First-principles data

When ScPtBi (space group F-43m) is calculated with DFT-r2SCAN, the cell volume (Z = 4) is 273.0 Å³.

We ran DFT-PBEsol on orthorhombic La₃YSb₄ (space group Cmmm) and found that its cell volume (Z = 2) is 517.2 Å³.

We ran DFT-r2SCAN on cubic Zr₃TiN₄ (space group Pm-3m) and found that its cell volume is 92.17 Å³, its number of atoms in the cell is 8 and its volume per atom is 11.52 Å³.

When trigonal HfTaSe₃Te (space group P3m1) is calculated with vdW-DF, the cell volume is 164.6 Å³ and the number of formula units Z is 1.

We ran DFT-PBEsol on hexagonal Cu₆ZnSn (space group P-6m2) and found that its cell volume is 102.4 Å³ and its number of formula units Z is 1.

When ZrMoCl4 (space group P2/m) is calculated with DFT (LDA), the cell volume (Z = 1) is 112.9 Å³.

When monoclinic Ag₂PbO₂ (space group C2/c) is calculated with DFT-r2SCAN, the cell volume (Z = 4) is 354.2 Å³.

When trigonal TaSi₃C₄ (space group P3m1) is calculated with GFN1-xTB (tight binding), the cell volume is 190.8 Å³ and the number of formula units Z is 2.